Simulation summary

1. hexagonal HfPo (P63/mmc, no. 194): DFT (r2SCAN) interband ε_2 at 3 eV 14, interband ε_2 at 5 eV 8.6
2. CrFeAl2 (Fm-3m): DFT (r2SCAN) interband ε_2 at 0.5 eV 20, interband ε_2 at 0.75 eV 20, interband ε_2 at 1 eV 12, interband ε_2 at 1.25 eV 6.3, interband ε_2 at 1.5 eV 6.7, interband ε_2 at 2 eV 11
3. tetragonal Au2AgAl (P4/mmm, no. 123): DFT (r2SCAN) interband ε_2 at 0.5 eV 22, interband ε_2 at 0.75 eV 37, interband ε_2 at 1 eV 41, interband ε_2 at 1.25 eV 40, interband ε_2 at 1.5 eV 31, interband ε_2 at 2 eV 17
4. Nb2Cr3B4 (P21/c): DFT (r2SCAN) interband ε_2 at 3 eV 17, interband ε_2 at 5 eV 14
5. ZrMn6Ge6 (P6/mmm): DFT (r2SCAN) interband ε_2 at 0.5 eV 41, interband ε_2 at 0.75 eV 38, interband ε_2 at 1 eV 35, interband ε_2 at 1.25 eV 36, interband ε_2 at 1.5 eV 34, interband ε_2 at 2 eV 23
6. tetragonal Y2NiAl8 (P4/mmm, no. 123): DFT (r2SCAN) interband ε_2 at 3 eV 20, interband ε_2 at 5 eV 8.5
7. orthorhombic Nb3Mo5 (Imm2, no. 44): DFT (r2SCAN) interband ε_2 at 3 eV 20, interband ε_2 at 5 eV 20
8. tetragonal Ba2CaAg3Sn4 (P-4m2, no. 115): DFT (r2SCAN) interband ε_2 at 0.5 eV 59, interband ε_2 at 0.75 eV 26, interband ε_2 at 1 eV 23, interband ε_2 at 1.25 eV 16, interband ε_2 at 1.5 eV 11, interband ε_2 at 2 eV 13
9. monoclinic Sr4Cu2Zn3 (C2/m, no. 12): DFT (r2SCAN) interband ε_2 at 0.5 eV 73, interband ε_2 at 0.75 eV 56, interband ε_2 at 1 eV 35, interband ε_2 at 1.25 eV 22, interband ε_2 at 1.5 eV 17, interband ε_2 at 2 eV 8.8
10. Cu2In3Ga9 (Immm): DFT (r2SCAN) interband ε_2 at 0.5 eV 218, interband ε_2 at 0.75 eV 130, interband ε_2 at 1 eV 96, interband ε_2 at 1.25 eV 64, interband ε_2 at 1.5 eV 57, interband ε_2 at 2 eV 30
11. ThPuP2 (R-3m): DFT (r2SCAN) interband ε_2 at 3 eV 7.9, interband ε_2 at 5 eV 9.5
12. orthorhombic Ca2Pt2Ge (Fdd2, no. 43): DFT (r2SCAN) interband ε_2 at 0.5 eV 59, interband ε_2 at 0.75 eV 40, interband ε_2 at 1 eV 36, interband ε_2 at 1.25 eV 25, interband ε_2 at 1.5 eV 19, interband ε_2 at 2 eV 13
13. hexagonal ScPdZn (P-62m, no. 189): DFT (r2SCAN) interband ε_2 at 0.5 eV 113, interband ε_2 at 0.75 eV 61, interband ε_2 at 1 eV 35, interband ε_2 at 1.25 eV 24, interband ε_2 at 1.5 eV 19, interband ε_2 at 2 eV 17
14. monoclinic Pt3AgB (C2/m, no. 12): DFT (r2SCAN) interband ε_2 at 0.5 eV 55, interband ε_2 at 0.75 eV 51, interband ε_2 at 1 eV 44, interband ε_2 at 1.25 eV 31, interband ε_2 at 1.5 eV 20, interband ε_2 at 2 eV 16
15. monoclinic Ba3Pt2Sn4 (C2/m, no. 12): DFT (r2SCAN) interband ε_2 at 3 eV 9.9, interband ε_2 at 5 eV 5.8
16. orthorhombic HgPdRh2O6 (Cmmm, no. 65): DFT (r2SCAN) interband ε_2 at 3 eV 11, interband ε_2 at 5 eV 6.4